r²SCAN+rVV10 predicts that triclinic Pb2CdO2BrCl (P-1, No. 2) has a volume of the unit cell of 310.6 Å³ and a number of atoms in the cell of 14.
r2SCAN gives orthorhombic NbMo (Imma, No. 74) a volume of the unit cell of 133.7 Å³, a number of atoms in the cell of 8 and a volume per atom of 16.71 Å³.
EAM (force field) gives rhombohedral CoAl6 (R-3m, No. 166) a volume of the unit cell (hexagonal axes) of 331.8 Å³ and a number of atoms in the cell of 21.
revPBE+D3 gives L12 TmIn3 a volume of the unit cell (4 atoms) of 93.56 Å³.
r2SCAN predicts that tetragonal VRhZn (P4/nmm, No. 129) has a volume of the unit cell (Z = 2) of 80.34 Å³ and a volume per atom of 13.39 Å³.
r²SCAN+rVV10 predicts that monoclinic Na2PbNpBr8 (P2/m, No. 10) has a volume of the unit cell (Z = 1) of 397.7 Å³.
PET-MAD-S 1.6 (machine-learned potential) gives orthorhombic PbSnS2 (Pmm2, No. 25) a volume of the unit cell (Z = 1) of 105.6 Å³.
EAM (force field) predicts that tetragonal Zr5NiPt2 (P-4m2, No. 115) has a volume of the unit cell of 159.0 Å³ and a number of formula units Z of 1.
PBEsol gives tetragonal In3As2Sb (I-4m2, No. 119) a volume of the unit cell of 363.8 Å³, a number of formula units Z of 2 and a volume per atom of 30.32 Å³.
r²SCAN+rVV10 predicts that rhombohedral CaYNTe (R3m, No. 160) has a volume of the unit cell (hexagonal axes, 12 atoms) of 258.4 Å³ and a volume per atom of 21.53 Å³.
HSEsol predicts that orthorhombic Zr2TiNb6 (Fmmm, No. 69) has a volume of the unit cell of 665.6 Å³ and a number of atoms in the cell of 36.
PBEsol predicts that cubic Ir7In (Fm-3m, No. 225) has a volume of the unit cell (32 atoms) of 466.2 Å³.